Computed values

| Crystal | Space group | Functional | Remark | Onset of direct absorption at 1 per μm [eV] | Calculated onset above band gap [eV] | Onset of direct absorption at 10 per μm [eV] | Direct absorption at 589 nm [per μm] | Efficiency of an ideal solar cell 0.5 μm thick by direct absorption [%] |
|---|---|---|---|---|---|---|---|---|
| C₂H₆ClCuSe | P2₁/c, No. 14 | r²SCAN+rVV10 shifted to the HSE06 gap | - | 4.21 | 0.11 | 4.65 | 0.00 | 0.0 |
| rubidium indium bromide RbInBr₂ | Pmmn, No. 59 | r²SCAN+rVV10 shifted to the HSE06 gap | - | 3.35 | 0.09 | 3.48 | 0.00 | 1.9 |
| barium zinc oxide | P3₁21, No. 152 | r²SCAN shifted to the HSE06 gap | - | 3.97 | 0.04 | 4.78 | 0.00 | 0.0 |
| sodium barium lanthanum hydride NaBaLaH₆ | P3, No. 143 | r²SCAN shifted to the HSE06 gap | - | 4.21 | 0.58 | 4.48 | 0.00 | 0.0 |
| C₁₈H₂₄CuN₂O₁₆S₂ | P1̄, No. 2 | r²SCAN+rVV10 shifted to the HSE06 gap | - | 5.39 | 1.17 | 6.06 | 0.00 | 0.0 |
| sodium lead erbium chloride NaPbErCl₆ | P3̄1c, No. 163 | r²SCAN+rVV10 shifted to the HSE06 gap | 4f levels left out | 5.24 | 0.25 | 5.41 | 0.00 | 0.0 |
| rubidium calcium neptunium oxide Rb₂Ca₂NpO₆ | C2/m, No. 12 | r²SCAN shifted to the HSE06 gap | - | 5.36 | 1.06 | 5.45 | 0.00 | 0.0 |
| RbCr(SO₄)₂ | P3̄, No. 147 | r²SCAN+U shifted to the HSE06 gap | - | 5.06 | 0.05 | 5.31 | 0.00 | 0.0 |
| calcium europium iodide CaEu₂I₆ | P3̄1m, No. 162 | r²SCAN+rVV10 shifted to the HSE06 gap | - | 3.37 | 0.11 | 3.72 | 0.00 | 1.8 |
| Sr2BiGaO5 | Cmc21 | r²SCAN shifted to the HSE06 gap | - | 3.33 | 0.25 | 4.08 | 0.00 | 1.9 |
| K3BiSc2Se6 | C2/m | r²SCAN+rVV10 shifted to the HSE06 gap | - | 3.22 | 0.34 | 3.26 | 0.00 | 2.4 |
| gadolinium tungsten oxide Gd₂W₂O₉ | Cmcm, No. 63 | r²SCAN shifted to the HSE06 gap | - | 4.02 | 0.41 | 4.42 | 0.00 | 0.1 |